Calculated properties

According to r²SCAN with HSE06 band edges, silicon incorporated on the aluminum sublattice in Al$_5$C$_3$N [P6$_3$/mmc, no. 194] (Wyck. 4e, frac. coords 0 0 0.15, defect's lowest-energy growth limit) has a formation energy with Fermi level at valence band top (charge +1) of -1.51 eV and a formation energy with Fermi level at valence band top (charge 0) of 0.79 eV. At the r2SCAN level, apatite-type NaSr$_3$Y(PO$_4$)$_3$F [P$\bar{3}$, no. 147] shows a volume of 13.3 Å³ per atom. According to r²SCAN+rVV10, RbEuSiS4 [P212121] has a field gradient Vzz (Rb) of 3.03 ×10²¹ V/m², a field gradient's asymmetry (Rb) of 0.49, a quadrupole coupling size (Rb) of 9.78 MHz, a highest NQR line (Rb) of 5.08 MHz, a field gradient Vzz (Si) of -0.98 ×10²¹ V/m² and a field gradient's asymmetry (Si) of 0.49. At the r²SCAN with spin–orbit coupling level, TiV$_3$Fe$_4$ [P4/mmm, no. 123] shows a spin magnetisation of 0.33 T. At the r2SCAN level, Nb$_5$Ru$_6$Al [Immm, no. 71] shows a field gradient Vzz (Al) of 0.47 ×10²¹ V/m², a field gradient's asymmetry (Al) of 0.85, a quadrupole coupling size (Al) of 1.67 MHz and a highest NQR line (Al) of 0.453 MHz. At the r²SCAN+rVV10 level, La3FeBi [R3m] shows a field gradient Vzz (La) of 18.6 ×10²¹ V/m², a field gradient's asymmetry (La) of 0.02, a quadrupole coupling size (La) of 92.5 MHz, a highest NQR line (La) of 19.8 MHz, a field gradient Vzz (Fe) of -1.01 ×10²¹ V/m² and a field gradient's asymmetry (Fe) of 0.00. According to r²SCAN+rVV10, Tl$_2$CaCl$_4$ [Pbca, no. 61] has a field gradient Vzz (Tl) of 1.94 ×10²¹ V/m², a field gradient's asymmetry (Tl) of 0.62, a field gradient Vzz (Ca) of 0.69 ×10²¹ V/m², a field gradient's asymmetry (Ca) of 0.30, a quadrupole coupling size (Ca) of 0.676 MHz and a highest NQR line (Ca) of 0.143 MHz. At the PBEsol level, HfTi$_2$MoN$_4$ [P$\bar{3}$m1, no. 164] shows an elastic constant C33 of 625.3 GPa, an elastic constant C44 of 178.1 GPa, a Poisson's ratio (Hill average) of 0.250, a longitudinal speed of sound in a polycrystal of 7.789 km/s, a transverse speed of sound in a polycrystal of 4.500 km/s and an elastic Debye temperature of 686.0 K. According to r²SCAN+rVV10 shifted to the HSE06 gap, C14H10N2O6V [P-1] has a refractive index at long wavelengths of 1.81, an electronic permittivity of 3.28, a refractive index at 589 nm of 1.86, a birefringence at long wavelengths of 0.461, a birefringence at 589 nm of 0.521 and a Abbe number of 20. According to r²SCAN+rVV10, amorphous In71Ge29 oxide (remark: a learned potential made the glass) has a Cahill-Pohl minimum thermal conductivity at 300 K of 0.88 W/(m K), a Cahill-Pohl minimum thermal conductivity at high temperature of 0.98 W/(m K), a longitudinal speed of sound of 4.86 km/s and a transverse speed of sound of 2.44 km/s. At the r2SCAN level, Na$_4$GaBr$_5$ [I4/m, no. 87] shows an electron effective mass of 0.43 electron masses. At the r2SCAN level, MgNi2In2 [P-3m1] shows a wavelength (dip in reflectance) of 630 nm and a reflectance (dip in reflectance) of 39 %. At the r2SCAN level, ZrIn [I4$_1$/amd, no. 141] shows a unscreened plasma energy of free electrons of 2.74 eV, a least unscreened plasma energy over polarisations of 2.52 eV, a lowest plasmon of 14.13 eV, a sunlight absorbed by an opaque piece of 47 %, a daylight through a 10 nm film of 26 % and a width of hyperbolic range of 0.00 eV. At the HSE06 level, GeCu$_2$O$_4$ [C2/c, no. 15] (+2.4% strain along the [100] axis, no transverse cell relaxation) shows a mean distance to the nearest neighbour of 1.828 Å, a shortest distance from Cu to its first shell of neighbours of 1.955 Å and a longest distance from Cu to its first shell of neighbours of 1.960 Å. According to r²SCAN+rVV10 shifted to the HSE06 gap, Na2Sc2USe6 [C2/m] has a refractive index at 589 nm (perpendicular to the ab plane) of 2.32, a refractive index at 589 nm (at 39° from b) of 2.65 and a refractive index at 589 nm (at 39° from a) of 2.67. According to r²SCAN+U, MgFe2O4 [Fd-3m] (remark: without LO-TO splitting) has a highest zone-center phonon of 660 cm⁻¹. At the r2SCAN level, CrB-type VB [Cmcm] shows a states at the Fermi level per eV per atom of its element (V 3d) of 0.52 and a states at the Fermi level per eV per atom of its element (B 2p) of 0.034. According to r2SCAN, Ta4Nb3Mo4 [C2/m] has a volume of 17.1 Å³ per atom. According to DD-r²SCANH, Al2 Ga1 In1 P4 [P-42m, No. 111] (+1.6% [001] uniaxial strain) has a calculated band gap of 2.33 eV. According to r2SCAN, a (010) slab of Ba$_2$V$_2$O$_7$ [P$\bar{1}$, no. 2] (top layer O, then O, O, O and BaO) has a surface energy of 0.41 J/m². According to PBEsol, Ti7MnGe4 [C2/m] (+0.8% biaxial strain in the (001) plane) has a lowest optical phonon at the zone centre (negative if imaginary) of 53.60 cm⁻¹. According to r²SCAN with spin–orbit coupling, GeS [P4/nmm, no. 129] (remark: The undoped crystal's own electrons and holes change the coefficient by 10 μV/K or more up to 10¹⁸ per cm³ at 900 K, and the second set's often at heavier doping and lower temperature too. Those values hang on the gap, and on giving electrons and holes the same relaxation time. r2SCAN usually makes a gap too narrow. HSE06 gives these bands a gap of 1.13 eV) has a undoped Seebeck coefficient (a, 600 K) of 295 μV/K, a undoped Seebeck coefficient (a, 900 K) of 217 μV/K, a undoped Seebeck coefficient (c, 600 K) of -440 μV/K and a undoped Seebeck coefficient (c, 900 K) of -315 μV/K. According to r2SCAN, Sr$_2$Zn(BO$_3$)$_2$ [C2/m, no. 12] has an energy above hull of 10 meV/atom, a cohesive energy of 5.90 eV/atom and a density of 4.73 g/cm³. At the r2SCAN level, Na$_2$LiPS$_4$ [I$\bar{4}$2m, no. 121] shows an energy above hull of 20 meV/atom, a cohesive energy of 3.42 eV/atom and a density of 2.22 g/cm³.